DFT-r2SCAN gives NaCuThS$_3$ in Cmcm an E_above_hull of 4 meV per atom, a cohesive energy (E$_{coh}$) of 4.90 eV per atom, a ρ of 5.06 g/cm³ and a ΔH$_f$ (incl. SOC) of -1.600 eV per atom.
DFT-HSE06 gives Mg$_4$HgPbSe$_4$Te$_2$ in Cm ((010)-plane biaxial strain: -3%) an a of 7.389 Å, a lattice constant b of 14.29 Å, a length of lattice vector c of 6.811 Å, a ρ of 4.971 g/cm³, a mean distance to the closest neighbouring atom of 2.631 Å and a shortest bond length from Te to its first coordination sphere of 2.780 Å.
DFT-HSE06 gives a defect pair of Mg replacing Al and Zr replacing Al in wurtzite aluminum nitride a binding energy E$_b$ for p-type limit, E$_F$ = E$_v$ (isolated defects minus complex) of 0.18 eV, a binding energy E$_b$ for E$_F$ = E$_v$ + E$_g$/2 (isolated defects minus complex) of 0.62 eV, a binding energy E$_b$ for n-type limit, E$_F$ = E$_c$ (isolated defects minus complex) of -0.19 eV and a binding energy E$_b$ for neutral pair from neutral constituents (isolated defects minus complex) of 4.54 eV.
r2SCAN0 gives calcite-type gallium borate a heat of formation of -2.41 eV per atom.
DFT-r2SCAN predicts that Zr$_6$CrSi$_2$ in P-62m has a Zr 4d partial density of states at the Fermi level per eV per Zr atom of 0.89, a Cr 3d partial density of states at the Fermi level per eV per Cr atom of 0.52 and a Si 3p partial density of states at the Fermi level per eV per Si atom of 0.18.
r2SCAN+rVV10 predicts that Cs$_3$Ca$_2$PaSe$_6$ in C2/m has a main component V$_{zz}$ of the EFG tensor at Ca of 0.73 ×10²¹ V/m², an EFG asymmetry (Ca) of 0.26, a magnitude of the Ca quadrupole coupling constant of 0.721 MHz, a max. NQR freq. (Ca) of 0.153 MHz, a main component V$_{zz}$ of the EFG tensor at Pa of 7.05 ×10²¹ V/m² and an EFG asymmetry (Pa) of 0.23.
DD-RSH-CAM gives S vacancy in Mg3ZnS4 in P-43m (remark: further charges may be stable) an E(0/2+) - E$_{VBM}$ of 2.88 eV, an E$_{CBM}$ - E(0/2+) of 2.22 eV, an E(1−/0) - E$_{VBM}$ of 4.70 eV, an E$_{CBM}$ - E(1−/0) of 0.41 eV, an E(2−/1−) - E$_{VBM}$ of 5.10 eV and an E$_{CBM}$ - E(2−/1−) of 0.00 eV.
DFT-r2SCAN gives Mg8ZnGa2 in Immm an ε$_1$ at 633 nm of -26 and an imaginary dielectric function ε$_2$(633 nm) of 40.
r2SCAN+rVV10 shifted to the HSE06 gap predicts that CsK$_2$PbCl$_5$ in Immm has a direct absorption edge (α = 1 μm⁻¹) of 4.09 eV, a computed energy difference ΔE (absorption onset minus band gap) of 0.11 eV, a direct absorption edge (α = 10 μm⁻¹) of 4.09 eV, a linear absorption coefficient (direct transitions, 589 nm) of 0.00 per μm and a photovoltaic efficiency limit of a 0.5 μm film from direct optical transitions of 0.0 %.
DFT-r2SCAN gives Rh5Zn4Si in P4/mmm a Rh 4d orbital occupancy per atom of 8.7, a centroid of the occupied Rh 4d PDOS (E$_F$ = 0) of -2.46 eV, a Zn 3d orbital occupancy per atom of 10, a centroid of the occupied Zn 3d PDOS (E$_F$ = 0) of -6.90 eV, a Si 3p orbital occupancy per atom of 2.7 and a centroid of the occupied Si 3p PDOS (E$_F$ = 0) of -5.19 eV.
DFT-r2SCAN gives LiFe$_7$Co$_{16}$Sn$_7$P in F-43m a site magnetic moment (max.) of 3.16 μB, a saturation magnetisation μ_0M_s of 1.19 T, an absolute spin polarisation at the Fermi level of 100 % and a min(E$_{non}$-FM) − E$_{FM}$ of 127 meV per magnetic atom.
DFT-r2SCAN predicts that Y$_4$In$_2$O in P2$_1$/m has a shortest Y–O distance of 2.20 Å and a shortest Y–In distance of 3.10 Å.